Simulation summary

Crystal	Symmetry	Functional	Remark	Result
GaB3As3Bi	P3m1	MS1	-	formation enthalpy 0.25 eV per atom
P63/mmc Mg(0001)/I4/mmm Ba2ZrS4(001) interface	-	r²SCAN+rVV10 with HSE06 band edges	this method failed a lab check: a barrier's change between two metals on one substrate	n-type Schottky barrier height -0.763 eV; p-type Schottky barrier height 2.13 eV
Rh7Ir3	C2/m	r²SCAN	-	Rh-4d N(E_F) per eV per Rh atom 1.08; Ir-5d N(E_F) per eV per Ir atom 1.06
TaUBaO6	P-31c, No. 163	r²SCAN+U	-	formation enthalpy -3.42 eV per atom